Calculated properties

r2SCAN+rVV10 with HSE06 band edges predicts that a Sc(0001) contact to single-layer HfSe₂ (remark: the sheet didn't stay whole; this method failed a lab check: a barrier's change between two contacts, against spectra) has an electron barrier of 0.150 eV and a hole barrier of 0.986 eV.
r2SCAN meta-GGA gives hexagonal CoGa₂Al₆ in P6̄2m a resistivity at 300 K (a) of 26 μΩ cm and a resistivity at 300 K (c) of 14 μΩ cm.